DFT results

Within DFT (r2SCAN), hexagonal Co6 Mo1 Ti1 (space group P-6m2) (remark: without LO-TO splitting) is found to have a top zone-centre optical mode of 316 cm-1.

cubic Au1 Ga2 (space group Fm-3m) was studied in DFT (r2SCAN), where its DOS within ~0.2 eV of E_F equals 0.292 states/eV per atom, its ⟨v_F⟩ equals 11.58 10⁵ m/s, its intraband plasma frequency ω_p (isotropic average) equals 7.738 eV and its orientation-averaged ρλ product equals 10.44 10⁻¹⁶ Ω m².